Within GGA-PBEsol, Zr$_{3}$MoPd$_{2}$Si$_{3}$ in Amm2, No. 38 is found to have a volume of 16 Å³ per atom.